Simulation summary

With r2SCAN, we obtain for Ca2AuAs (Fm-3m) (calculated at 300 K) a phonon frequency below which 50% of the heat is carried of 92 1/cm and a phonon frequency below which 90% of the heat is carried of 183 1/cm.
Calculations on SrO2 (strontium peroxide) (I4/mmm) with HSE06+BSE yield a binding energy of the first direct exciton of 1.551 eV and a n_BSE(589 nm) of 1.885.
With PET-OMat-S (machine-learned potential), we obtain for FeAlGe (P4/nmm) a bulk modulus B0 of 128 GPa.
With r2SCAN, we obtain for YPd2Al2 (P4/nmm) (remark: metallic, and in good metals electrons carry most of the heat) a K/μ of 5.26, a longitudinal speed of sound of 4.73 km s⁻¹, a transverse sound velocity of 1.84 km s⁻¹, an average acoustic velocity of 2.09 km s⁻¹, a TD of 236 K and an amorphous limit of the lattice thermal conductivity of 0.67 W/mK.